Computed values

Q: What does r2SCAN0 give for ZnTiF6 (R-3, No. 148)?
A: The magnetic moment is 0.00 μB/formula unit.

Task: estimate the TASK result for Cd4MnSeTe4 (R3m, No. 160) (remark: not the ground state).
Answer: magnetic moment 5.00 μB/formula unit

Q: What does r2SCAN meta-GGA give for CoPd3Pt3 (R3m, No. 160) (remark: another spin order may be lower)?
A: The magnetic moment is 3.76 μB/formula unit.

Task: estimate the r2SCAN+rVV10 result for SrThSb (P4/nmm, No. 129).
Answer: magnetic moment 0.00 μB/formula unit

Task: estimate the r2SCAN+rVV10 result for MgBrCl (P-3m1).
Answer: magnetic moment 0.00 μB/formula unit

Q: What does r2SCAN+U give for TlBi2NiO6 (R3, No. 146)?
A: The magnetic moment is 3.0 μB/formula unit.

Q: What does rev-vdW-DF2 give for VOCl (Pmmn) (remark: other calculations of this phase find no net moment)?
A: The magnetic moment is 2.00 μB/formula unit.

Q: What does r2SCAN+rVV10 give for Li4SiS4 (Cmcm)?
A: The magnetic moment is 0.00 μB/formula unit.

Task: estimate the HSE06 hybrid DFT result for YZn3N3 (P6_3/mmc, No. 194).
Answer: magnetic moment 0.00 μB/formula unit

Task: estimate the r2SCAN0 result for Ba16O15Se (Im-3m, No. 229).
Answer: magnetic moment 0.00 μB/formula unit

Q: What does r2SCAN meta-GGA give for KNaCdO2 (C2/c, No. 15)?
A: The magnetic moment is 0.00 μB/formula unit.

Q: What does PBE0 give for Li2GeO3 (Cmc2_1, No. 36)?
A: The magnetic moment is 0.00 μB/formula unit.

Task: estimate the HSE06+SOC result for Co2Ga2Se5 (P-3m1) (remark: another spin order may be lower).
Answer: magnetic moment 2.00 μB/formula unit

Q: What does r2SCAN meta-GGA give for Sr2Si3O8 (P2_1, No. 4)?
A: The magnetic moment is 0.00 μB/formula unit.

Task: estimate the r2SCAN+U+rVV10 result for ScCrCl6 (C2, No. 5).
Answer: magnetic moment 3.00 μB/formula unit

Task: estimate the r2SCAN meta-GGA result for Ca3Mg2Bi2Te2 (R-3m, No. 166).
Answer: magnetic moment 0.00 μB/formula unit

Q: What does r2SCAN meta-GGA give for Mg2BeSiBPN6 (P1, No. 1)?
A: The magnetic moment is 0.00 μB/formula unit.

Task: estimate the r2SCAN+U result for SrCoO2F (P-1, No. 2).
Answer: magnetic moment 0.00 μB/formula unit

Task: estimate the r2SCAN+rVV10 result for AgBeAuO4 (P4/nmm, No. 129).
Answer: magnetic moment 0.00 μB/formula unit

Task: estimate the r2SCAN meta-GGA result for MnIr8 (I4/mmm, No. 139).
Answer: magnetic moment 1.26 μB/formula unit

Task: estimate the r2SCAN+rVV10 result for Sr2CaAs4 (Fdd2).
Answer: magnetic moment 0.00 μB/formula unit

Q: What does r2SCANh give for Mg2HfTiO6 (R3, No. 146)?
A: The magnetic moment is 0.00 μB/formula unit.

Q: What does r2SCAN0 give for Li2BaCl4 (I422)?
A: The magnetic moment is 0.00 μB/formula unit.

Task: estimate the r2SCAN+rVV10 result for KHgBi (Pnma).
Answer: magnetic moment 0.00 μB/formula unit

Q: What does PBE+D3 give for FeAl (Pm-3m)?
A: The magnetic moment is 0.7 μB/formula unit.

Task: estimate the DFT-LDA result for τ-boride Ta2Co21B6.
Answer: magnetic moment 16.54 μB/formula unit

Q: What does HSE06 hybrid DFT give for ScAsP4 (P2_1/m, No. 11)?
A: The magnetic moment is 0.00 μB/formula unit.

Task: estimate the r2SCAN+rVV10 result for Li5Pt2 (Cmmm, No. 65).
Answer: magnetic moment 0.00 μB/formula unit

Task: estimate the r2SCAN+rVV10 result for Cs5Ga3Se7 (C2/m, No. 12).
Answer: magnetic moment 0.00 μB/formula unit

Task: estimate the HSE12s result for Mo2CrPtN (P4/mmm, No. 123) (remark: doubtful; other calculations of this phase find no net moment).
Answer: magnetic moment 0.72 μB/formula unit

Task: estimate the r2SCAN meta-GGA result for LaSCl (P2_1/c, No. 14).
Answer: magnetic moment 0.00 μB/formula unit

Q: What does HSEsol give for Hg20BeS21 (P3)?
A: The magnetic moment is 0.00 μB/formula unit.